{"formula": "Ag1 Au2 Cu1", "sg": "P4/mmm", "xc": "PBEsol + SOC", "relative increase in electrical resistivity with temperature at 300 K [% per K]": 0.35, "77 K resistivity [μΩ cm]": 0.66, "8 nm wire resistivity at 300 K along the best of three axes [μΩ cm]": 14, "current-weighted average electron MFP ⟨ℓ⟩ at 300 K [nm]": 31, "Drude relaxation time at 300 K [fs]": 25, "electronic thermal conductivity κ_e at 300 K estimated using the Wiedemann-Franz law [W/m·K]": 220}
{"formula": "Dy1 Rh2 Si2", "sg": "I4/mmm", "xc": "r²SCAN", "relative increase in electrical resistivity with temperature at 300 K [% per K]": 0.39, "77 K resistivity [μΩ cm]": 2.4, "8 nm wire resistivity at 300 K along the best of three axes [μΩ cm]": 22, "current-weighted average electron MFP ⟨ℓ⟩ at 300 K [nm]": 9.6, "Drude relaxation time at 300 K [fs]": 14, "electronic thermal conductivity κ_e at 300 K estimated using the Wiedemann-Franz law [W/m·K]": 40}
{"formula": "C4 Ti2 V3", "sg": "C2/m", "xc": "r²SCAN", "relative increase in electrical resistivity with temperature at 300 K [% per K]": 0.47, "77 K resistivity [μΩ cm]": 2.4, "8 nm wire resistivity at 300 K along the best of three axes [μΩ cm]": 57, "current-weighted average electron MFP ⟨ℓ⟩ at 300 K [nm]": 5.2, "Drude relaxation time at 300 K [fs]": 14, "electronic thermal conductivity κ_e at 300 K estimated using the Wiedemann-Franz law [W/m·K]": 19}
{"formula": "Al1 C2 Zr4", "sg": "Cmcm", "xc": "r²SCAN", "relative increase in electrical resistivity with temperature at 300 K [% per K]": 0.41, "77 K resistivity [μΩ cm]": 4.2, "8 nm wire resistivity at 300 K along the best of three axes [μΩ cm]": 33, "current-weighted average electron MFP ⟨ℓ⟩ at 300 K [nm]": 5.1, "Drude relaxation time at 300 K [fs]": 11, "electronic thermal conductivity κ_e at 300 K estimated using the Wiedemann-Franz law [W/m·K]": 19}
{"formula": "C1 Nd1 Rh3", "sg": "Pm-3m", "xc": "r²SCAN", "relative increase in electrical resistivity with temperature at 300 K [% per K]": 0.38, "77 K resistivity [μΩ cm]": 3.7, "8 nm wire resistivity at 300 K along the best of three axes [μΩ cm]": 120, "current-weighted average electron MFP ⟨ℓ⟩ at 300 K [nm]": 32, "Drude relaxation time at 300 K [fs]": 30, "electronic thermal conductivity κ_e at 300 K estimated using the Wiedemann-Franz law [W/m·K]": 31}
{"formula": "N2 O1 Zr6", "sg": "Pnnm", "xc": "r²SCAN", "relative increase in electrical resistivity with temperature at 300 K [% per K]": 0.40, "77 K resistivity [μΩ cm]": 16, "8 nm wire resistivity at 300 K along the best of three axes [μΩ cm]": 140, "current-weighted average electron MFP ⟨ℓ⟩ at 300 K [nm]": 1.8, "Drude relaxation time at 300 K [fs]": 6.8, "electronic thermal conductivity κ_e at 300 K estimated using the Wiedemann-Franz law [W/m·K]": 5.2}
{"formula": "Rh7 Sn6 Y4", "sg": "Im-3m", "xc": "PBEsol + SOC", "relative increase in electrical resistivity with temperature at 300 K [% per K]": 0.35, "77 K resistivity [μΩ cm]": 7.1, "8 nm wire resistivity at 300 K along the best of three axes [μΩ cm]": 62, "current-weighted average electron MFP ⟨ℓ⟩ at 300 K [nm]": 6.8, "Drude relaxation time at 300 K [fs]": 16, "electronic thermal conductivity κ_e at 300 K estimated using the Wiedemann-Franz law [W/m·K]": 18}
{"formula": "Bi2 In1 Se4", "sg": "R-3m", "xc": "PBEsol + SOC", "relative increase in electrical resistivity with temperature at 300 K [% per K]": 0.34, "77 K resistivity [μΩ cm]": 61, "8 nm wire resistivity at 300 K along the best of three axes [μΩ cm]": 270, "current-weighted average electron MFP ⟨ℓ⟩ at 300 K [nm]": 0.77, "Drude relaxation time at 300 K [fs]": 1.6, "electronic thermal conductivity κ_e at 300 K estimated using the Wiedemann-Franz law [W/m·K]": 2.7}